We ran GGA-PBE on MgIrAs2 (space group No. 160) and found that its volume of the conventional unit cell (hexagonal axes, 12 atoms) is 287.4 Å³.
We ran r2SCAN+D3(BJ)-ATM on anhydrite (CaSO4) and found that its volume of the conventional unit cell (Z = 4) is 301.2 Å³.
We ran MACE-MPA-0 (machine-learned potential) on Hg5SeTe4 (space group Cm) and found that its volume of the conventional unit cell is 717.0 Å³, its number of formula units Z is 2 and its volume per atom is 35.85 Å³.
When Pb3Zr2O7 (space group No. 139) is calculated with GGA-PBEsol, the volume of the conventional unit cell is 358.3 Å³ and the number of formula units Z is 2.